formula  space group  system  functional  remark  result
W4Rh  I4/m  in the W4Ag lattice  PBEsol+DMFT  -  Sommerfeld constant 13.125 mJ/(mol K²)
La6MgSi2  Immm  -  r2SCAN meta-GGA  -  convex hull distance ΔE_hull 27 meV per atom; atomization energy per atom 4.25 eV/atom; D(E_F) 0.81 per eV per atom; Sommerfeld parameter γ from the bare DOS at E_F 17.19 mJ/(mol K²); density 5.25 g/cm^3
Ti3Au2Ga  P4/mmm  -  r2SCAN meta-GGA  -  convex hull distance ΔE_hull 31 meV per atom; atomization energy per atom 4.42 eV/atom; D(E_F) 0.56 per eV per atom; Sommerfeld parameter γ from the bare DOS at E_F 7.98 mJ/(mol K²); density 10.19 g/cm^3; formation energy with SOC -0.492 eV/atom
amorphous Si64N31H5 at 2.608 g/cm³  -  -  r2SCAN+rVV10  a learned potential made the glass  vibrational contribution to the entropy at 300 K 1.70 k_B per atom; zero-point vibrational energy 93.4 meV per atom
Ta4FeP  P4/mcc  -1.2% (001) biaxial strain  PBEsol+DMFT  -  Sommerfeld constant 13.320 mJ/(mol K²)
SrAt2  P-3m1  -  r2SCAN+rVV10  -  isochoric heat capacity C_V at T = 50 K 53.7 J/(mol K); isochoric heat capacity C_V at T = 100 K 67.8 J/(mol K); isochoric heat capacity C_V at T = 200 K 72.9 J/(mol K); isochoric heat capacity C_V at T = 298 K 74.1 J/(mol K); isochoric heat capacity C_V at T = 600 K 74.7 J/(mol K); isochoric heat capacity C_V at T = 1000 K 74.7 J/(mol K)
a-Zr0.5Ti0.4Ba0.1O1.9  -  -  r2SCAN+rVV10  a learned potential made the glass  vibrational contribution to the entropy at 300 K 2.30 k_B per atom; zero-point vibrational energy 69.2 meV per atom
MnAu4Al2  I4/mmm  -  r2SCAN meta-GGA  -  convex hull distance ΔE_hull 51 meV per atom; atomization energy per atom 3.76 eV/atom; D(E_F) 0.30 per eV per atom; Sommerfeld parameter γ from the bare DOS at E_F 4.90 mJ/(mol K²); density 12.23 g/cm^3; formation energy with SOC -0.326 eV/atom
CoPtNiAl  R3m  -  PBEsol+DMFT  -  Sommerfeld constant 24.712 mJ/(mol K²)
Nb2GaC MAX phase  P6_3/mmc  -  r2SCAN meta-GGA  -  isochoric heat capacity C_V at T = 50 K 16.4 J/(mol K); isochoric heat capacity C_V at T = 100 K 44.4 J/(mol K); isochoric heat capacity C_V at T = 200 K 70.4 J/(mol K); isochoric heat capacity C_V at T = 298 K 82.4 J/(mol K); isochoric heat capacity C_V at T = 600 K 94.4 J/(mol K); isochoric heat capacity C_V at T = 1000 K 97.6 J/(mol K)
K3Au3Sb2  R-3m  -  PBEsol, harmonic, at constant volume  -  harmonic lattice specific heat at 298 K computed with the PBEsol functional 196.0 J/(mol K)
Sc4NiRh2Ga  R-3m  -  r2SCAN meta-GGA  -  convex hull distance ΔE_hull 57 meV per atom; atomization energy per atom 5.09 eV/atom; D(E_F) 0.53 per eV per atom; Sommerfeld parameter γ from the bare DOS at E_F 10.00 mJ/(mol K²); density 6.30 g/cm^3
Cu0.31Zr0.27Zn0.26Si0.16 amorphous alloy  -  -  r2SCAN meta-GGA  a learned potential made the glass; some cells are partly ordered  total DOS at the Fermi level 0.46 per eV per atom; γ_band 1.3 ×10⁻⁴ k_B/K per atom
amorphous Ta84Al16 oxide  -  -  r2SCAN+rVV10  a learned potential made the glass  vibrational contribution to the entropy at 300 K 2.37 k_B per atom; zero-point vibrational energy 74.3 meV per atom
Ti2NbZn  P4/mmm  double counting: fixed, bands: pbesol, kelvin: 600  PBEsol+DMFT at 600 K with a fixed double counting  -  minimum of the magnetic-ion character at the VBM and at the CBM (DMFT, 0 if gapless or if the gap is set by a wide band) 0.00 %; electronic heat capacity coefficient by DMFT 16.52 mJ/(mol K²)
Ru2ZrIn  P4/mmm  -  r2SCAN meta-GGA  -  convex hull distance ΔE_hull 17 meV per atom; atomization energy per atom 5.63 eV/atom; D(E_F) 0.55 per eV per atom; Sommerfeld parameter γ from the bare DOS at E_F 5.16 mJ/(mol K²); density 10.16 g/cm^3